{"compound": "N5O2Sc7", "space_group": "R-3m", "method": "r²SCAN", "cell volume V (hexagonal axes, Z = 3) [Å³]": 473.3, "volume per atom [Å³]": 11.27}